- Sr8Bi5Se [I-4]: r2SCAN+rVV10 volume of the unit cell (Z = 2) 1001 Å³
- BiSBr [P3m1]: r2SCAN+D3(BJ) volume of the unit cell (Z = 1) 89.80 Å³
- SrMg2H6 [P-31m]: r²SCAN volume of the unit cell 116.5 Å³, number of formula units Z 1, volume per atom 12.94 Å³
- NaZn3ScS5 [R3m]: r²SCAN volume of the unit cell (hexagonal axes, Z = 3) 597.0 Å³, volume per atom 19.90 Å³
- BaPdSiGe2 [Fmm2]: r²SCAN volume of the unit cell (Z = 4) 421.0 Å³
- NaPd2 [Fd-3m]: GGA-PBEsol volume of the unit cell 417.9 Å³, number of formula units Z 8
- YNaPb2S4 [P2/m]: SCAN+rVV10 volume of the unit cell (8 atoms) 192.3 Å³
- Na2Al2Si3O10·3H2O [Cc]: r²SCAN volume of the unit cell (104 atoms) 1153 Å³, volume per atom 11.09 Å³
- Pt2GaSi [P21/m]: r²SCAN volume of the unit cell 123.8 Å³, number of formula units Z 2
- AuAsTe2 [P2]: r2SCAN+rVV10 volume of the unit cell (Z = 2) 240.9 Å³
- Li2PbO3 [C2/m]: r²SCAN volume of the unit cell (Z = 4) 259.9 Å³, volume per atom 10.83 Å³
- BiCu4O4 [C2/m]: r2SCAN+rVV10 volume of the unit cell (Z = 4) 481.3 Å³
- VCrPt4 [Pmmm]: SevenNet-l3i5 (machine-learned potential) volume of the unit cell (6 atoms) 87.21 Å³
- Sr2Ti2AsF5 [P21]: r2SCAN+U volume of the unit cell 1290 Å³, number of atoms in the cell 80, volume per atom 16.12 Å³
- KSr7Ir4Ta4O24 [P1]: r²SCAN volume of the unit cell 503.6 Å³, number of formula units Z 1
- InScO3 [P2/m]: SevenNet-0 (machine-learned potential) volume of the unit cell 122.6 Å³, number of formula units Z 2, volume per atom 12.26 Å³
- cubic perovskite SrSiO3: r²SCAN volume of the unit cell 48.95 Å³, number of atoms in the cell 5
- HfTaPdSb3 [I212121]: HISS volume of the unit cell 501.2 Å³, number of atoms in the cell 24, volume per atom 20.88 Å³
- TiSi2O6 [C2/c]: MACE-MPA-0 (machine-learned potential) volume of the unit cell 434.9 Å³, number of formula units Z 4
- Zr6CN5 [P-3m1]: r2SCAN+SOC volume of the unit cell (12 atoms) 146.8 Å³
- ordered PbSe0.5S1.5 [Fmm2]: PET-MAD-S 1.6 (machine-learned potential) volume of the unit cell (24 atoms) 596.1 Å³
- Nb2Cr4C3 [C2/m]: r²SCAN volume of the unit cell (Z = 2) 196.2 Å³, volume per atom 10.90 Å³
- PtCu [Pm-3m]: r²SCAN volume of the unit cell (Z = 1) 26.83 Å³
- ReAs [P213]: r²SCAN volume of the unit cell (8 atoms) 126.1 Å³